DFT results

formula; symmetry; case; theory; remark; result
BaZn2(AsO4)2; P21/c, No. 14; point defect Zn_Ba, in the growth limit that most favours this defect; r²SCAN with HSE06 band edges; -; "formation energy with Fermi level at valence band top (charge +2) 0.55 eV; formation energy with Fermi level at valence band top (charge 0) 1.44 eV; formation energy with Fermi level at valence band top (charge -1) 6.18 eV; formation energy with Fermi level at valence band top (charge -2) 11.49 eV"
calcium copper nitride CaCuN; P42/mmc, No. 131; point defect Cu_Ca, in the growth limit that most favours this defect; r²SCAN with HSE06 band edges; -; "formation energy with Fermi level at valence band top (charge +1) 4.05 eV; formation energy with Fermi level at valence band top (charge 0) 3.70 eV; formation energy with Fermi level at valence band top (charge -1) 3.77 eV"
yttrium carbide Y4C7; P21/c, No. 14; point defect N_C, Wyck. 4e, frac. coords 0.21 0.12 0.95, defect's lowest-energy growth limit; r²SCAN with HSE06 band edges; -; "formation energy with Fermi level at valence band top (charge +1) -1.08 eV; formation energy with Fermi level at valence band top (charge 0) 0.09 eV"
Mg2Si2As3P; C2, No. 5; point defect H_i, in the growth limit that most favours this defect; r²SCAN with HSE06 band edges; -; "formation energy with Fermi level at valence band top (charge +1) 0.59 eV; formation energy with Fermi level at valence band top (charge -1) 2.98 eV"
yttrium gold antimonide Y3Au3Sb4; I-43d, No. 220; point defect V_Au, in the growth limit that most favours this defect; r²SCAN with HSE06 band edges; -; "formation energy with Fermi level at valence band top (charge 0) 1.09 eV; formation energy with Fermi level at valence band top (charge -1) 1.11 eV"
ottemannite tin sesquisulfide; -; point defect H_i, in the growth limit that most favours this defect; r²SCAN+rVV10 with HSE06 band edges; further charges may be stable; "formation energy with Fermi level at valence band top (charge +1) 0.45 eV; formation energy with Fermi level at valence band top (charge -1) 2.42 eV"
magnesium metasilicate; Pbca, No. 61; point defect V_Mg, 8c site at fractional coordinates (0.14, 0.12, 0.51), growth optimized for forming this defect; r²SCAN with HSE06 band edges; -; "formation energy with Fermi level at valence band top (charge +2) 4.23 eV; formation energy with Fermi level at valence band top (charge 0) 4.68 eV; formation energy with Fermi level at valence band top (charge -1) 5.24 eV; formation energy with Fermi level at valence band top (charge -2) 8.16 eV"
zinc beryllium selenide ZnBe3Se4; P-43m, No. 215; point defect Zn_Be, in the growth limit that most favours this defect; r²SCAN with HSE06 band edges; -; "formation energy with Fermi level at valence band top (charge 0) 0.08 eV; formation energy with Fermi level at valence band top (charge -2) 8.05 eV"
Ca5(BO3)3F; Cm; S on F's site, in the growth that favours it most; r²SCAN with HSE06 band edges; -; "formation energy with Fermi level at valence band top (charge +1) 1.22 eV; formation energy with Fermi level at valence band top (charge 0) 2.75 eV; formation energy with Fermi level at valence band top (charge -1) 4.47 eV"
BaBi2B4O10; P21/c, No. 14; point defect V_B, Wyck. 4e, frac. coords 0.2 0.13 0.66, defect's lowest-energy growth limit; r²SCAN with HSE06 band edges; further charges may be stable; formation energy with Fermi level at valence band top (charge -3) 9.70 eV
YZnAsO; P4/nmm, No. 129; point defect C_As, in the growth limit that most favours this defect; r²SCAN with HSE06 band edges; -; "formation energy with Fermi level at valence band top (charge 0) 3.48 eV; formation energy with Fermi level at valence band top (charge -1) 3.48 eV"
monoclinic Sr2ScSbO6; -; point defect Zr_Sc, in the growth limit that most favours this defect; r²SCAN with HSE06 band edges; -; "formation energy with Fermi level at valence band top (charge +1) -3.26 eV; formation energy with Fermi level at valence band top (charge -1) 6.40 eV"
wurtzite aluminum nitride; -; point defect As_Al, in the growth limit that most favours this defect; r²SCAN with HSE06 band edges; -; formation energy with Fermi level at valence band top (charge -4) 25.16 eV
beta-tantalum oxynitride; -; point defect V_O, in the growth limit that most favours this defect; r²SCAN with HSE06 band edges; further charges may be stable; "formation energy with Fermi level at valence band top (charge +2) -2.88 eV; formation energy with Fermi level at valence band top (charge +1) -0.65 eV; formation energy with Fermi level at valence band top (charge 0) 1.97 eV"
Ge(SeO3)2; Pa-3, No. 205; point defect Cl_O, in the growth limit that most favours this defect; r²SCAN with HSE06 band edges; -; "formation energy with Fermi level at valence band top (charge +1) -0.10 eV; formation energy with Fermi level at valence band top (charge 0) 2.75 eV; formation energy with Fermi level at valence band top (charge -1) 6.83 eV"
ordered Cd0.5Zn0.5Se; Pmn21, No. 31; point defect Se_i, in the growth limit that most favours this defect; r²SCAN+rVV10 with HSE06 band edges; -; "formation energy with Fermi level at valence band top (charge +2) 1.39 eV; formation energy with Fermi level at valence band top (charge +1) 1.14 eV; formation energy with Fermi level at valence band top (charge 0) 1.39 eV; formation energy with Fermi level at valence band top (charge -1) 4.10 eV; formation energy with Fermi level at valence band top (charge -2) 5.75 eV"